First-principles data

crystal; symmetry; system; method; Sommerfeld constant [mJ/(mol K²)]; lab value
LaCoInGaBi; Pmmm; (1+1) SL; PBEsol+DMFT; 9.610; -
ordered Na0.5Li0.5BaNb2O6; I4/mmm; -; PBEsol+DMFT; 6.10; -
Cu4TiSiSe2Te4; Cm; -; PBEsol+DMFT; 7.98; -
Zr3Ru2Pt; P4/mmm; (001) biaxial strain, ε = +1%; PBEsol+DMFT; 12.228; -
Ti; P6/mmm; -; PBEsol+DMFT; 2.175; Ti (P63/mmc): Sommerfeld coefficient = 3.32 mJ/(mol K²) (normal state, critically selected value, low-temperature calorimetry)
YTiC; P4/nmm; -; PBEsol+DMFT; 6.465; -
TiV2MoSi2; Pm; -; PBEsol+DMFT; 12.288; -
CoNi3Cu2; P3m1; -; PBEsol+DMFT; 54.264; -